We ran LDA on body-centered cubic elemental ruthenium and found that its unit-cell volume is 26.95 Å³ and its number of atoms in the cell is 2.
We ran r²SCAN on Sc3AuSi3 [Pnma] and found that its unit cell volume is 494.8 Å³ and its number of formula units Z is 4.
When B1 cadmium(II) telluride is calculated with LDA, the cell volume is 212.8 Å³, the number of formula units Z is 4 and the volume per atom is 26.60 Å³.
When BaCaPd2Al4 [Amm2] is calculated with PBEsol, the cell volume is 347.3 Å³ and the number of formula units Z is 2.
When TiSiC2 [P3m1] is calculated with RPBE, the unit cell volume is 144.6 Å³ and the number of atoms in the cell is 12.
When NiAs-type chromium(II) telluride is calculated with MACE-MPA-0 (machine-learned potential), the cell volume V is 93.31 Å³ and the number of formula units Z is 2.
We ran PBEsol on CaLiGa3 [I-4m2] and found that its unit-cell volume is 190.0 Å³ and its number of formula units Z is 2.
When CuHf2CS2 [P3m1] is calculated with r²SCAN, the cell volume is 94.20 Å³ and the number of formula units Z is 1.
We ran r2SCAN+U on Li2CoTeO6 [P1] and found that its cell volume V is 101.4 Å³ and its number of formula units Z is 1.
When In5BN5P [Cm] is calculated with PBEsol, the volume of the conventional unit cell is 362.4 Å³ and the number of formula units Z is 2.
We ran MACE-MPA-0 (machine-learned potential) on YLa2Ga3 [P4/mmm] and found that its cell volume is 152.7 Å³ and its number of atoms in the cell is 6.
When Tl2TeS4 [P2_1/c] is calculated with r2SCAN+rVV10, the volume of the conventional unit cell (Z = 4) is 817.3 Å³.
We ran SCAN on InGa5As3Sb3 [Cm] and found that its unit cell volume (24 atoms) is 636.9 Å³.
We ran HSE03+SOC on TiAuZnAl [F-43m] and found that its unit-cell volume is 253.6 Å³ and its number of formula units Z is 4.
We ran r²SCAN on MgIn2SiN4 [P2_1/m] and found that its conventional cell volume (Z = 2) is 214.4 Å³.
When Rh5Cu [P4/mmm] is calculated with HISS, the unit cell volume (6 atoms) is 79.27 Å³.